Simulation summary

Task: estimate the r2SCAN result for CaPd3In5 (space group No. 63).
Answer: unscreened Drude plasma energy 3.95 eV, lowest bare plasma energy over all polarisations 2.88 eV, lowest-energy plasmon 10.88 eV, Q_LSP (−ε′/ε″) at 633 nm 0.56, solar absorptivity of the opaque material 33 % and T_vis of a 10 nm film 31 %

Task: estimate the r²SCAN with HSE06 band edges result for the Br_{S} defect in BiCdS2Br (space group No. 12) (Wyckoff 4i, x = 0.08, y = 0, z = 0.76, growth conditions giving the defect its lowest formation energy).
Answer: formation energy at the VBM for charge state +1 -1.25 eV and formation energy at the VBM for charge state -1 3.53 eV

Q: What does r2SCAN give for Y2SnS (space group R-3m)?
A: The G-modulus is 26.1 GPa, the Young's modulus E is 69.2 GPa, the Poisson ratio is 0.33, the ρ is 5.32 g/cc, the bulk modulus (K) is 65.4 GPa and the universal anisotropy factor A_U is 5.2.

Q: What does PBEsol give for CeAg2Ga (space group No. 225)?
A: The volume is 20.0 Å³/atom.

Task: estimate the r2SCAN result for a NbCuAl(100) slab (space group No. 107) (t_film = 5.7 Å).
Answer: density of states within about 0.2 eV of the Fermi energy 0.498 states/eV per atom

Q: What does HSE06 + SOC give for holes in Ca3MgSe4 (space group P4/mmm)?
A: The thermopower S with 1e+18 carriers/cm³ at 900 K is 632 uV/K, the thermopower S with 1e+19 carriers/cm³ at 900 K is 434 uV/K, the thermopower S with 1e+20 carriers/cm³ at 900 K is 242 uV/K and the thermopower S with 1e+21 carriers/cm³ at 900 K is 89 uV/K.

Q: What does r2SCAN give for Y5Ir4Cu (space group P4/mmm)?
A: The interband part of Im ε(ω) at a photon energy of 3 eV is 7.7 and the interband part of Im ε(ω) at a photon energy of 5 eV is 13.

Q: What does r²SCAN+D3 give for non-crystalline Ge0.18As0.41Se0.41 (remark: a learned potential made the glass)?
A: The energy of formation per atom is -0.0401 eV per atom.

Task: estimate the r2SCAN result for BaSb2B4O12 (space group No. 15) (temp. 300 K).
Answer: grain-interior phonon thermal conductivity parallel to a at 100 nm grain size 2.7 W/mK, grain-interior phonon thermal conductivity parallel to b at 100 nm grain size 1.7 W/mK and lattice thermal conductivity κ_L of an individual 100 nm crystallite along the c axis 2.0 W/mK

Task: estimate the r2SCAN result for the (001) surface of Gd2AlGe2 (space group C2/c) (ending in half a plane of Al over Gd).
Answer: Gd magnetic moment (topmost sites, within atomic spheres) 7.19 μB

Task: estimate the PBE+D3 result for CsCl-type TmCd (space group Pm-3m).
Answer: isotropic shear modulus 30.8 GPa, effective isotropic Young modulus Y 80.1 GPa, Poisson's ratio (polycrystalline average) 0.300, elastic stiffness coefficient c11 86.1 GPa, elastic stiffness coefficient c12 57.1 GPa and elastic stiffness coefficient c13 57.1 GPa

Task: estimate the r²SCAN+rVV10 with HSE06 band edges result for the Vac_{Cd} defect in Cu2CdGeTeSe3 (space group No. 8) (in the growth environment that most promotes this defect).
Answer: formation energy (E_F = E_g/2) 0.88 eV